First-principles data

formula  symmetry  method  result
ZrAuZnSn  Pmmm  r²SCAN  average Bader charge of Zr 1.44 e; average Bader charge of Au -1.14 e; average Bader charge of Zn -0.03 e; average Bader charge of Sn -0.26 e
Sc4PN2  Cmcm  r²SCAN  average Bader charge of Sc 1.56 e; average Bader charge of P -2.08 e; average Bader charge of N -2.01 e
MgTe  Pmmn  r²SCAN+rVV10  average Bader charge of Mg 1.61 e; average Bader charge of Te -1.61 e
Ca2Pt6Ge  C2/m  r²SCAN  average Bader charge of Ca 1.42 e; average Bader charge of Pt -0.58 e; average Bader charge of Ge 0.64 e